Computed values

Compound, Space group, Theory, Result
AlCr₄Te₈, F4̄3m, r2SCAN+rVV10, convex hull distance ΔE_hull 15 meV/atom; cohesion energy 3.42 eV atom⁻¹; DOS at the Fermi level 0.39 per eV per atom; Sommerfeld constant without mass enhancement 11.8 mJ/(mol K²); volumetric mass density 5.88 g cm⁻³; formation energy per atom including spin-orbit coupling -0.440 eV atom⁻¹
Ta₅Cr₄Al, P4/mmm, DFT (r2SCAN), convex hull distance ΔE_hull 123 meV/atom; cohesion energy 5.71 eV atom⁻¹; DOS at the Fermi level 0.52 per eV per atom; Sommerfeld constant without mass enhancement 12.2 mJ/(mol K²); volumetric mass density 12.5 g cm⁻³; formation energy per atom including spin-orbit coupling 0.018 eV atom⁻¹
Hf₃Ti₂Ge₃, P6₃/mcm, DFT (r2SCAN), convex hull distance ΔE_hull 0.0 meV/atom; cohesion energy 5.82 eV atom⁻¹; DOS at the Fermi level 0.43 per eV per atom; Sommerfeld constant without mass enhancement 8.08 mJ/(mol K²); volumetric mass density 10.02 g cm⁻³; formation energy per atom including spin-orbit coupling -0.811 eV atom⁻¹
Hf₅RhCo₄, P4/mmm, PBEsol+DMFT, Sommerfeld coefficient 34.69 mJ/(mol K²)